Simulation summary

| Formula | Space group | System | Functional | Calculated VBM–CBM gap [eV] | measured |
|---|---|---|---|---|---|
| UBaLiSe$_{3}$ | No. 11 | - | r2SCAN+rVV10 | 0.00 | - |
| sodium tin trichloride | No. 8 | - | DD-r2SCANH | 5.01 | - |
| Al$_{2}$InAsSb$_{2}$ | No. 44 | (100) facet, d$_{slab}$ = 10.8 Å | PBEsol+D3 | 0.81 | - |
| CsCl-type CdNd | - | - | r2SCAN+SOC | 0.00 | - |
| Sn4AsBr5 | C2/m | - | DSH | 1.09 | - |
| Nb$_{2}$La$_{5}$O$_{12}$ | No. 12 | - | BEEF-vdW | 0.00 | - |
| ferric vanadate | No. 63 | - | HSE06 | 3.40 | FeVO4 (phase I, P-1): band gap 2.1 eV |
| Ir3Ge7-type molybdenum antimonide | - | - | r2SCAN | 0.00 | - |
| HgRb$_{2}$O$_{2}$ | No. 139 | -3% (110) biaxial strain, out-of-plane dimension fixed | HSE06@PBE | 3.57 | - |
| Zn$_{4}$TeSe$_{3}$ | No. 160 | - | HSE06 | 1.48 | - |
| Rb$_{5}$CsO$_{2}$ | No. 38 | - | HSE06 | 0.00 | - |
| N$_{2}$H$_{8}$ReI$_{6}$ | No. 128 | - | HSE06 | 2.18 | - |